First-principles data

crystal	space group	method	remark	result
tetragonal Mn2FeO3	I-4m2, no. 119	r2SCAN+U	-	atomic volume 13 Å3/atom
tetragonal Mn2HfS4	P4122, no. 91	DFT (r2SCAN)	-	modulus of elasticity in shear 27.6 GPa; E 73.3 GPa; Poisson coefficient 0.33; ρ_calc 4.76 g/cm3; hydrostatic bulk modulus 71.6 GPa; universal anisotropy index A^U 0.60
orthorhombic WNi2Rh3	Cmmm, no. 65	DFT (r2SCAN)	-	local magnetic moment on W -0.06 μ_B; local magnetic moment on Ni 0.59 μ_B
trigonal RbLiPbF6	P312, no. 149	DFT (PBEsol)	doubtful	direction-averaged hole mass m_h (harmonic mean) 8.436 m_e